Computed values

Within r2SCAN+U, La2NiTiO6 (P21/c) is found to have a b-axis hole mass m<sub>h</sub>,b of 6.1 m_0, a m<sub>h</sub>* (15° from c*) of 6.6 m_0 and a hole band mass in a direction inclined at 15° to [100] of 7.7 m_0.
Rb(HF)(H2PO4) (Pna21, #33) was studied in r²SCAN, where its hole effective mass along the a axis equals 11 m_0 and its b-axis hole mass m<sub>h</sub>,b equals 12 m_0.
Within r²SCAN, NaLi2(NH)(NH2) (Pm) is found to have a b-axis hole mass m<sub>h</sub>,b of 0.80 m_0 and a hole effective mass along the a axis of 4.8 m_0.
CsSi (I41/acd) was studied in r²SCAN, where its hole effective mass in the ab plane equals 1.9 m_0 and its m<sub>h</sub>* (∥ c) equals 3.4 m_0.
Ca2Zr3O8 (C2/m) was studied in r²SCAN, where its hole band mass in a direction inclined at 3° to [100] equals 1.7 m_0, its b-axis hole mass m<sub>h</sub>,b equals 2.7 m_0 and its m<sub>h</sub>* (3° from c*) equals 5.6 m_0.
Mn(SeO<sub>4</sub>)<sub>2</sub> (No. 12) was studied in r2SCAN+rVV10, where its m<sub>h</sub>* (∥ c) equals 3.0 m_0, its b-axis hole mass m<sub>h</sub>,b equals 13 m_0 and its hole effective mass perpendicular to the bc plane equals 28 m_0.
Within r2SCAN+rVV10, I3Ir (R-3, rhombohedral) is found to have a hole effective mass in the ab plane of 1.1 m_0 and a m<sub>h</sub>* (∥ c) of 4.0 m_0.
LiMn<sub>2</sub>(PO<sub>4</sub>)<sub>2</sub>·2H<sub>2</sub>O (No. 1) was studied in r2SCAN+U, where its m<sub>h</sub> at 16° to [001] equals 22 m_0 and its hole effective mass at 13° from [1−10] equals 44 m_0.
K<sub>4</sub>ZnO<sub>3</sub> (No. 2) was studied in r²SCAN, where its hole band mass in a direction inclined at 2° to [100] equals 6.6 m_0 and its m<sub>h</sub> at 15° to [001] equals 42 m_0.
Cs6HCl3F2 (C2/m) was studied in r2SCAN+rVV10, where its hole effective mass at 2° from [10−1] equals 6.5 m_0 and its hole effective mass at 3° from [101] equals 40 m_0.
Within r²SCAN, SrCdSbH (No. 156) is found to have a hole effective mass in the ab plane of 0.33 m_0 and a m<sub>h</sub>* (∥ c) of 1.6 m_0.
FrAl(SO4)2 (P-3) was studied in r²SCAN, where its hole effective mass in the ab plane equals 6.8 m_0 and its m<sub>h</sub>* (∥ c) equals 3.9 m_0.
Within r2SCAN+U, Ca2AlTiO5 (Cc) is found to have a m<sub>h</sub>* (∥ c) of 4.6 m_0 and a b-axis hole mass m<sub>h</sub>,b of 7.4 m_0.
C<sub>10</sub>H<sub>6</sub>CuN<sub>4</sub>O<sub>4</sub> (No. 14) was studied in r2SCAN+rVV10, where its effective mass of holes at 21° to the bc-plane normal equals 8.8 m_0 and its b-axis hole mass m<sub>h</sub>,b equals 14 m_0.
Within r2SCAN+U, CsNiAsF<sub>6</sub> (No. 5) is found to have a hole effective mass perpendicular to the bc plane of 4.4 m_0, a b-axis hole mass m<sub>h</sub>,b of 17 m_0 and a m<sub>h</sub>* (∥ c) of 35 m_0.
Sr<sub>2</sub>ZrWO<sub>6</sub> (No. 2) was studied in r2SCAN+U, where its m<sub>h</sub>* (15° from c*) equals 3.8 m_0, its hole effective mass at 17° from [1−10] equals 3.8 m_0 and its hole effective mass at 9° from [110] equals 5.9 m_0.
Ti<sub>3</sub>O<sub>3</sub>N<sub>2</sub> (No. 63) was studied in r²SCAN, where its m<sub>h</sub>* (∥ c) equals 0.78 m_0, its hole effective mass along the a axis equals 0.79 m_0 and its b-axis hole mass m<sub>h</sub>,b equals 1.7 m_0.
BaZnOTe (Cmcm) was studied in r2SCAN+rVV10, where its m<sub>h</sub>* (∥ c) equals 0.34 m_0, its b-axis hole mass m<sub>h</sub>,b equals 1.4 m_0 and its hole effective mass along the a axis equals 1.6 m_0.
Within r²SCAN, SrAg<sub>6</sub>F<sub>8</sub> (No. 148) is found to have a hole effective mass in the ab plane of 20 m_0 and a m<sub>h</sub>* (∥ c) of 47 m_0.
Within r²SCAN, Cs<sub>3</sub>LaF<sub>6</sub> (No. 12) is found to have an effective mass of holes at 3° to the bc-plane normal of 2.1 m_0, a m<sub>h</sub> at 3° to [001] of 8.1 m_0 and a b-axis hole mass m<sub>h</sub>,b of 8.7 m_0.
Within r2SCAN+U, NiNb<sub>2</sub>Te<sub>2</sub>O<sub>10</sub> (No. 2) is found to have a hole band mass in a direction inclined at 4° to [100] of 3.6 m_0, a hole effective mass at 23° from [01−1] of 10 m_0 and a hole effective mass at 22° from [1−1−1] of 32 m_0.
Within r²SCAN, Cs<sub>4</sub>Pu<sub>3</sub>Si<sub>4</sub>O<sub>17</sub> (No. 12) is found to have a m<sub>h</sub>* (∥ c) of 1.4 m_0.
Ba3CeAl2O8 (P-3m1) was studied in r²SCAN, where its hole effective mass in the ab plane equals 7.8 m_0 and its m<sub>h</sub>* (∥ c) equals 5.4 m_0.
Ca<sub>2</sub>BiSbO<sub>6</sub> (No. 146) was studied in r²SCAN, where its hole effective mass in the ab plane equals 2.8 m_0 and its m<sub>h</sub>* (∥ c) equals 1.5 m_0.